Al2SnSi3O11 (P1, #1); MACE-MPA-0+D3(BJ) (machine-learned potential); unit cell volume 232.2 Å³; number of formula units Z 1; volume per atom 13.66 Å³
BaScF (P4mm, #99); r2SCAN meta-GGA; unit cell volume 908.7 Å³; number of atoms in the cell 30
Ba2ZrSnO6 (Fm-3m, #225); WC; unit cell volume (Z = 4) 579.3 Å³; volume per atom 14.48 Å³
Rh7In3 (C2/m, #12); DFT (PBEsol); unit cell volume 303.5 Å³; number of atoms in the cell 20; volume per atom 15.17 Å³
In4AlSb5 (R3m, #160); DFT (PBEsol); unit cell volume (hexagonal axes, 30 atoms) 1005 Å³
NaCl-type yttrium antimonide; r²SCAN0; unit cell volume (Z = 4) 238.4 Å³; volume per atom 29.80 Å³
tetragonal PbTiO3 (P4mm); SevenNet-l3i5 (machine-learned potential) (remark: doubtful: it relaxed to a cell whose proportions differ from the given one's by over 8%); unit cell volume 70.72 Å³; number of atoms in the cell 5; volume per atom 14.14 Å³
In2IrO5 (C2/c, #15); r2SCAN meta-GGA; unit cell volume 396.5 Å³; number of formula units Z 4; volume per atom 12.39 Å³